First-principles data

KBaPS₄ (space group Pnma); r2SCAN+rVV10; constant-volume heat capacity (Cv, 50 K): 59.5 J/(mol K); constant-volume heat capacity (Cv, 100 K): 102.2 J/(mol K); constant-volume heat capacity (Cv, 200 K): 139.3 J/(mol K); constant-volume heat capacity (Cv, 298 K): 154.7 J/(mol K); constant-volume heat capacity (Cv, 600 K): 168.7 J/(mol K); constant-volume heat capacity (Cv, 1000 K): 172.2 J/(mol K)
Mg₂TcGa₃ (space group R3̄m); r²SCAN; E above hull: 19 meV per atom; cohesion energy: 3.31 eV atom⁻¹; electronic DOS g(EF): 0.33 per eV per atom; unenhanced Sommerfeld coefficient γ: 4.68 mJ/(mol K²); density ρ: 5.88 g cm⁻³
Sc4Pd3Cu (space group P4/mmm); r²SCAN; E above hull: 0.0 meV per atom; cohesion energy: 4.79 eV atom⁻¹; electronic DOS g(EF): 0.58 per eV per atom; unenhanced Sommerfeld coefficient γ: 10.88 mJ/(mol K²); density ρ: 6.62 g cm⁻³
TlNiS (space group P21/c); r2SCAN+rVV10; E above hull: 52 meV per atom; cohesion energy: 3.80 eV atom⁻¹; electronic DOS g(EF): 0.05 per eV per atom; unenhanced Sommerfeld coefficient γ: 0.36 mJ/(mol K²); density ρ: 7.95 g cm⁻³; E_form (SOC): -0.316 eV atom⁻¹
La₂FeSbO₇ (space group Imma); r2SCAN+U; constant-volume heat capacity (Cv, 50 K): 34 J/(mol K); constant-volume heat capacity (Cv, 100 K): 94 J/(mol K); constant-volume heat capacity (Cv, 200 K): 178 J/(mol K); constant-volume heat capacity (Cv, 298 K): 219 J/(mol K); constant-volume heat capacity (Cv, 600 K): 257 J/(mol K); constant-volume heat capacity (Cv, 1000 K): 268 J/(mol K)
Sr4Al6O12S (space group I-43m); r²SCAN; entropy of lattice vibrations at 50 K: 48 J/(mol K); entropy of lattice vibrations at 100 K: 143 J/(mol K); entropy of lattice vibrations at 200 K: 320 J/(mol K); entropy of lattice vibrations at 298 K: 469 J/(mol K); entropy of lattice vibrations at 600 K: 798 J/(mol K); entropy of lattice vibrations at 1000 K: 1072 J/(mol K)
B11 TiAu; PBEsol+DMFT; coefficient of the T-linear term in the electronic heat capacity: 2.926 mJ/(mol K²)
SrSc₄Ni₅ (space group P4/mmm); r²SCAN; E above hull: 108 meV per atom; cohesion energy: 4.43 eV atom⁻¹; electronic DOS g(EF): 0.59 per eV per atom; unenhanced Sommerfeld coefficient γ: 14.0 mJ/(mol K²); density ρ: 5.52 g cm⁻³
NiPt3Cu4 (space group Immm); r²SCAN; E above hull: 31 meV per atom; cohesion energy: 4.79 eV atom⁻¹; electronic DOS g(EF): 0.57 per eV per atom; unenhanced Sommerfeld coefficient γ: 10.72 mJ/(mol K²); density ρ: 14.4 g cm⁻³; E_form (SOC): -0.118 eV atom⁻¹
Sc₅Si₃ (space group P6₃/mcm); r²SCAN; entropy of lattice vibrations at 50 K: 9.6 J/(mol K); entropy of lattice vibrations at 100 K: 50.4 J/(mol K); entropy of lattice vibrations at 200 K: 141.6 J/(mol K); entropy of lattice vibrations at 298 K: 210.4 J/(mol K); entropy of lattice vibrations at 600 K: 342.4 J/(mol K); entropy of lattice vibrations at 1000 K: 442.4 J/(mol K)
Cs₂Mn₃S₄ (space group Ibam); r2SCAN+rVV10; constant-volume heat capacity (Cv, 50 K): 77.4 J/(mol K); constant-volume heat capacity (Cv, 100 K): 139.5 J/(mol K); constant-volume heat capacity (Cv, 200 K): 192.6 J/(mol K); constant-volume heat capacity (Cv, 298 K): 208.8 J/(mol K); constant-volume heat capacity (Cv, 600 K): 220.5 J/(mol K); constant-volume heat capacity (Cv, 1000 K): 223.2 J/(mol K)
Rb₂NaCdF₆ (space group Fm3̄m); r²SCAN; E above hull: 2 meV per atom; cohesion energy: 3.45 eV atom⁻¹; electronic DOS g(EF): 0.61 per eV per atom; unenhanced Sommerfeld coefficient γ: 14.3 mJ/(mol K²); density ρ: 4.24 g cm⁻³
Ba₂OTe (space group P4/nmm); GGA-PBEsol; entropy S at T = 298.15 K: 170.12 J/(mol K)
EuAcPd4 (space group F-43m); r²SCAN; E above hull: 18 meV per atom; cohesion energy: 4.46 eV atom⁻¹; electronic DOS g(EF): 0.65 per eV per atom; unenhanced Sommerfeld coefficient γ: 9.18 mJ/(mol K²); density ρ: 10.94 g cm⁻³; E_form (SOC): -0.778 eV atom⁻¹
Dy₂Pt₉Ge₃ (space group C2/c); r²SCAN (remark: 4f levels left out); E above hull: 12 meV per atom; electronic DOS g(EF): 0.33 per eV per atom; unenhanced Sommerfeld coefficient γ: 11.1 mJ/(mol K²); density ρ: 16.31 g cm⁻³; E_form (SOC): -0.807 eV atom⁻¹
NiHfO₃ (space group R3c); harmonic phonons (r2SCAN+U, with PBEsol+U's Born charges); r2SCAN+U top-to-bottom frequency ratio of the first phonon gap (1 if gapless): 1.05; phonon zero-point energy EZP from r2SCAN with a Hubbard U correction: 63.9 meV per atom; lattice vibrational entropy at 298 K from r²SCAN+U harmonic phonons: 98.0 J/(mol K); r2SCAN+U harmonic constant-volume heat capacity at 298 K: 97.0 J/(mol K)
TiIrCoGe (space group I-4m2); PBEsol+DMFT; coefficient of the T-linear term in the electronic heat capacity: 5.100 mJ/(mol K²)
UPb (space group I4₁/amd); r²SCAN; E above hull: 87 meV per atom; cohesion energy: 4.20 eV atom⁻¹; electronic DOS g(EF): 0.98 per eV per atom; unenhanced Sommerfeld coefficient γ: 4.64 mJ/(mol K²); density ρ: 12.59 g cm⁻³; E_form (SOC): -0.062 eV atom⁻¹; vs measured: density 13.27 g/cm³ (tetragonal, related to α-ThSi2, X-ray density, X-ray powder diffraction); UPb (phase not stated): formation enthalpy -37.6 kJ/mol (298 K)
Li₂PdPtH₆ (space group R3̄); r²SCAN; E above hull: 25 meV per atom; cohesion energy: 3.05 eV atom⁻¹; electronic DOS g(EF): 0.11 per eV per atom; unenhanced Sommerfeld coefficient γ: 2.6 mJ/(mol K²); density ρ: 6.22 g cm⁻³; E_form (SOC): -0.354 eV atom⁻¹
Ti₂Cu₃Si (101̄0) (space group P6₃/mmc), thickness t = 8.4 Å; PBEsol+DMFT; coefficient of the T-linear term in the electronic heat capacity: 37.524 mJ/(mol K²)
V₂MoCr₃ (space group Cmmm); r²SCAN; E above hull: 99 meV per atom; cohesion energy: 4.19 eV atom⁻¹; electronic DOS g(EF): 0.71 per eV per atom; unenhanced Sommerfeld coefficient γ: 10.08 mJ/(mol K²); density ρ: 7.50 g cm⁻³
Ge (space group P42/mnm); GGA-PBEsol; wavenumber of the lowest-lying optical phonon at the Brillouin zone centre (negative if imaginary): 53.82 1/cm; average linear CTE at 300 K: 5.872 ×10⁻⁶ K⁻¹; Grüneisen constant γ at 300 K: 0.666; isobaric heat capacity Cp at T = 300 K: 23.27 J/(mol K); entropy S at T = 298.15 K: 33.12 J/(mol K); vs measured: Ge (Fd-3m): linear thermal expansion coefficient 5.6 10⁻⁶/K (273 to 373 K), Grüneisen parameter 0.72 (298 K); Ge (diamond structure, Fd-3m): heat capacity 23.347 J/(mol K) (298.15 K); Ge (diamond): standard entropy 31.1 J/(mol K) (298 K, marked uncertain)
TaMoCo₄ (space group P3̄m1); r²SCAN; E above hull: 61 meV per atom; cohesion energy: 5.43 eV atom⁻¹; electronic DOS g(EF): 0.97 per eV per atom; unenhanced Sommerfeld coefficient γ: 13.74 mJ/(mol K²); density ρ: 11.28 g cm⁻³; E_form (SOC): -0.021 eV atom⁻¹
YPt₃Zn₂ (space group P6/mmm); r²SCAN; E above hull: 54 meV per atom; cohesion energy: 4.88 eV atom⁻¹; electronic DOS g(EF): 0.43 per eV per atom; unenhanced Sommerfeld coefficient γ: 6.12 mJ/(mol K²); density ρ: 12.87 g cm⁻³; E_form (SOC): -0.844 eV atom⁻¹
B2 FeSi; PBEsol+DMFT; coefficient of the T-linear term in the electronic heat capacity: 1.678 mJ/(mol K²); vs measured: FeSi (cubic, P213): Sommerfeld coefficient 5.1 mJ/(mol K²) (linear term below 0.1 K, from defect-induced carriers)
LiGaAl₂O₅ (space group Ima2); a learned potential, harmonic, at constant volume, without any electrons' part, on a structure that the potential relaxed and DFT didn't; MLIP harmonic CV(298 K): 152.1 J/(mol K)
PdPt₄InGe (space group P4/mmm); r²SCAN; E above hull: 0.0 meV per atom; cohesion energy: 5.21 eV atom⁻¹; electronic DOS g(EF): 0.34 per eV per atom; unenhanced Sommerfeld coefficient γ: 5.60 mJ/(mol K²); density ρ: 15.66 g cm⁻³; E_form (SOC): -0.448 eV atom⁻¹
MoCoB₃ (space group Cmcm); r²SCAN; E above hull: 71 meV per atom; cohesion energy: 6.10 eV atom⁻¹; electronic DOS g(EF): 0.33 per eV per atom; unenhanced Sommerfeld coefficient γ: 3.90 mJ/(mol K²); density ρ: 7.49 g cm⁻³
Sr6AgZn2 (space group C2/m); r²SCAN; E above hull: 49 meV per atom; cohesion energy: 1.95 eV atom⁻¹; electronic DOS g(EF): 0.75 per eV per atom; unenhanced Sommerfeld coefficient γ: 15.93 mJ/(mol K²); density ρ: 3.62 g cm⁻³
ScRhIn₅ (space group P4/mmm); PBEsol+DMFT; coefficient of the T-linear term in the electronic heat capacity: 5.670 mJ/(mol K²)
K₄Ac₃CdO₈ (space group C2/m); r²SCAN; E above hull: 81 meV per atom; cohesion energy: 4.67 eV atom⁻¹; electronic DOS g(EF): 0.49 per eV per atom; unenhanced Sommerfeld coefficient γ: 18.2 mJ/(mol K²); density ρ: 5.85 g cm⁻³; E_form (SOC): -2.312 eV atom⁻¹
Na₂Cu₂CrS₄ (space group Cm); r²SCAN; E above hull: 75 meV per atom; cohesion energy: 3.65 eV atom⁻¹; electronic DOS g(EF): 0.30 per eV per atom; unenhanced Sommerfeld coefficient γ: 6.30 mJ/(mol K²); density ρ: 3.62 g cm⁻³